{"compound": "Ni3Sb4", "space_group": "C2/m", "system": "at 7.5 GPa", "method": "PBEsol+DMFT", "linear specific heat coefficient γ [mJ/(mol K²)]": 7.826}
{"compound": "HfNb2WC4", "space_group": "R3m", "method": "PBEsol+DMFT", "linear specific heat coefficient γ [mJ/(mol K²)]": 6.256}
{"compound": "CoTa", "space_group": "#221", "system": "(001) plane strained biaxially by -3%", "method": "PBEsol+DMFT", "remark": "not the ground state", "linear specific heat coefficient γ [mJ/(mol K²)]": 12.116}
{"compound": "Co7RuTa4", "space_group": "#10", "system": "(001) plane strained biaxially by -1.2%", "method": "PBEsol+DMFT", "linear specific heat coefficient γ [mJ/(mol K²)]": 57.84}
{"compound": "NRuTa", "space_group": "#129", "method": "PBEsol+DMFT", "linear specific heat coefficient γ [mJ/(mol K²)]": 5.115}
{"compound": "Ba2RuZnO6", "space_group": "Fm-3m", "system": "+1% uniaxial strain along [111]", "method": "PBEsol+DMFT", "remark": "not the ground state", "linear specific heat coefficient γ [mJ/(mol K²)]": 48.03}
{"compound": "BaRh", "space_group": "#194", "method": "PBEsol+DMFT", "linear specific heat coefficient γ [mJ/(mol K²)]": 3.384}
{"compound": "Bi3Ni4PTe4", "space_group": "#156", "method": "PBEsol+DMFT", "linear specific heat coefficient γ [mJ/(mol K²)]": 13.69}
{"compound": "La2NiPdSn2", "space_group": "#187", "method": "PBEsol+DMFT", "linear specific heat coefficient γ [mJ/(mol K²)]": 11.760}
{"compound": "Ni2S3Se3Te", "space_group": "#157", "system": "1/1 SL", "method": "PBEsol+DMFT", "linear specific heat coefficient γ [mJ/(mol K²)]": 15.714}
{"compound": "AlNi4Pd3", "space_group": "#69", "method": "PBEsol+DMFT", "linear specific heat coefficient γ [mJ/(mol K²)]": 82.96}
{"compound": "Co2Ir6Ni", "space_group": "#69", "system": "at the lattice parameters of Co2Pt6Ni", "method": "PBEsol+DMFT", "linear specific heat coefficient γ [mJ/(mol K²)]": 65.673}
{"compound": "CoW5", "space_group": "#65", "system": "uniaxial strain ∥ [100]: -2.25%", "method": "PBEsol+DMFT", "linear specific heat coefficient γ [mJ/(mol K²)]": 36.870}
{"compound": "AgVZr", "space_group": "#129", "method": "PBEsol+DMFT", "linear specific heat coefficient γ [mJ/(mol K²)]": 6.828}
{"compound": "Ni2PtTi", "space_group": "#123", "system": "(001) plane strained biaxially by +1.5%", "method": "PBEsol+DMFT", "linear specific heat coefficient γ [mJ/(mol K²)]": 2.924}
{"compound": "CoNiO3", "space_group": "#148", "method": "PBEsol+DMFT", "linear specific heat coefficient γ [mJ/(mol K²)]": 45.250}